Computed values

| crystal | symmetry | system | functional | result |
|---|---|---|---|---|
| Si(100)/OsP2(010) junction, coincidence cell 3 | - | - | r2SCAN+rVV10 with HSE06 band edges | band offset VBM(Si) − VBM(OsP2) 0.922 eV; band offset CBM(Si) − CBM(OsP2) 0.661 eV |
| Ti2Ag4Ni2B | I4/mmm | - | HSE | volume per atom 15.3 Å^3/atom |
| Ag5TeO5 | C2/m | - | r²SCAN | volume per atom 14.9 Å^3/atom |
| Mn4Co8Si3B | Pm-3m | - | r²SCAN | highest magnetic moment on any atom 3.11 Bohr magnetons; saturation magnetization 1.32 T; absolute DOS spin polarization at E_F 99 %; energy change from FM to the most stable non-FM ordering 90 meV per magnetic atom |
| La3SnN | P63/mmc | - | r2SCAN+rVV10 | real part ε_1 of the complex permittivity for 633 nm light 2.7; ε_2 at 633 nm 12 |
| CaLa4Cu6S10 | P-1 | valence-band holes | HSE06 with spin–orbit coupling | absolute Seebeck coefficient S(T = 300 K) at doping level N = 1e+18 cm⁻³ 480 uV/K; absolute Seebeck coefficient S(T = 300 K) at doping level N = 1e+19 cm⁻³ 288 uV/K; absolute Seebeck coefficient S(T = 300 K) at doping level N = 1e+20 cm⁻³ 132 uV/K; absolute Seebeck coefficient S(T = 300 K) at doping level N = 1e+21 cm⁻³ 41 uV/K |
| La2Ni3RuSi4 | P-4m2 | - | r²SCAN | bulk modulus K 134 GPa |
| Hf2Ge | I4/mcm | -0.8% biaxial strain in the (110) plane | HISS+SOC | density of states N(E) averaged over approximately E_F ± 0.2 eV 0.325 states/eV per atom |